Calculated properties

Rh3Mo on amorphous HfO2 by r2SCAN meta-GGA (remark: a learned potential made the glass) → work function of the parted electrode 4.44 eV, unrelaxed work of separation 1.86 J/m²
orthorhombic LiBaGdS3 (space group No. 63) by r2SCAN meta-GGA → energy above hull 0.0 meV/atom, cohesive energy 4.98 eV/atom, density 4.56 g/cm³
hexagonal Ba2Mg6In3 (space group No. 189) by r2SCAN meta-GGA → interband ε2 (3 eV) 9.9, interband ε2 (5 eV) 2.5
RuCu2Al4 (space group Cmmm) by HSE06 hybrid DFT → density of states within about 0.2 eV of the Fermi level 0.219 states/eV per atom, Poisson's ratio (Hill average) 0.235, longitudinal speed of sound in a polycrystal 6.791 km/s, transverse speed of sound in a polycrystal 3.995 km/s, elastic Debye temperature 542.2 K
tetragonal Ta12CTe48 (space group No. 75), no spin by r2SCAN+rVV10 → density 7.67 g/cm³, cohesive energy 3.97 eV/atom, states at Fermi level 0.13 per eV per atom
tetradymite-type Sb2Te2Se by HSE06 + SOC → undoped Seebeck coefficient with scattering by density of states (600 K) -18 μV/K, undoped Seebeck coefficient with scattering by density of states (900 K) -20 μV/K
orthorhombic ScZr3Ni2 (space group No. 26) by r2SCAN meta-GGA → absorption of a small sphere in water (400 to 700 nm) 14 μm²/μm³, absorption of a small sphere in water (700 to 1350 nm) 4.9 μm²/μm³
hexagonal Ti2PdN (space group No. 194) by vdW-DF-cx → density of states within about 0.2 eV of the Fermi level 0.810 states/eV per atom
rhombohedral Bi2FeInO6 (space group No. 146) by r2SCAN+U → hole mass (in the ab plane) 2.8 m_e, hole mass (along c) 6.7 m_e
hexagonal NaBaPdH3 (space group No. 194), missing H atom by HSE06 hybrid DFT → transition level above valence band (+1/0) 1.33 eV, transition level below conduction band (+1/0) 1.01 eV, transition level above valence band (0/-1) 1.91 eV, transition level below conduction band (0/-1) 0.44 eV
Pm-3m YPt3(111) on Pmc21 ScAlN2(100) [wurtzite (11-20)] by r2SCAN+rVV10 → shortest distance across 2.10 Å, interface dipole -0.28 eV
tetragonal HgZnSn2Sb4 (space group No. 82), +1.5% shear strain between [110] and [001] by r2SCAN+D3(BJ)-ATM → energy relative to the unstrained cell 0.658 meV/atom, shear stress 0.441 GPa